Simulation summary

Q: What does DFT (PBE) give for diamond-cubic Ge in Fd-3m?
A: The unit cell volume is 191.9 Å³ and the number of atoms in the cell is 8.

Q: What does r2SCAN meta-GGA give for potassium barium rhodium oxide (K2BaRhO4) in I-4m2?
A: The conventional cell volume (Z = 2) is 277.9 Å³.

Q: What does DFT (PBEsol) give for NaBiTi2O6 in Imm2?
A: The unit cell volume (Z = 2) is 228.0 Å³ and the volume per atom is 11.40 Å³.

Q: What does PET-MAD-S 1.6 (machine-learned potential) give for TaTiGe2Si2 in Amm2?
A: The cell volume (12 atoms) is 180.3 Å³.

Q: What does vdW-DF2 give for buetschliite (K2Ca(CO3)2)?
A: The volume of the conventional unit cell (hexagonal axes) is 473.6 Å³ and the number of formula units Z is 3.

Q: What does r2SCAN meta-GGA give for Li3Sb(BO3)2 in P21/c?
A: The conventional cell volume is 250.6 Å³ and the number of atoms in the cell is 24.

Q: What does r2SCAN meta-GGA give for LaCrGeO5 in C2/c?
A: The volume of the unit cell (Z = 4) is 401.3 Å³.

Q: What does r2SCAN+rVV10 give for gallium tin sulfide (Ga4SnS7) in Pc?
A: The unit cell volume is 549.1 Å³, the number of atoms in the cell is 24 and the volume per atom is 22.88 Å³.

Q: What does PET-OMat-S (machine-learned potential) give for Lu4Au3Li in P4/mmm?
A: The unit-cell volume is 178.3 Å³ and the number of formula units Z is 1.

Task: estimate the HSE06 hybrid DFT result for ordered BaHf0.25Ti0.75O3 in I4mm.
Answer: volume of the conventional unit cell (40 atoms) 528.0 Å³

Q: What does SOGGA give for the Ca-Cu-Bi compound CaCuBi in Pnma?
A: The unit-cell volume (12 atoms) is 273.7 Å³.

Q: What does DFT-LDA give for ZnSiN2 in P-6m2?
A: The conventional cell volume is 44.36 Å³ and the number of formula units Z is 1.